First-principles data

## SnSi3Ge4 in #156
r2SCAN results
cell volume: 184.6 Å³
number of atoms in the cell: 8

## HfCaSiO5 in #15
SevenNet-0+D3(BJ) (machine-learned potential) results
cell volume (Z = 4): 404.9 Å³

## Pb2O3 in #14
PBEsol results
cell volume: 308.6 Å³
number of formula units Z: 4
volume per atom: 15.43 Å³

## Al2CuIr in #156
SevenNet-0 (machine-learned potential) results
cell volume: 57.66 Å³
number of atoms in the cell: 4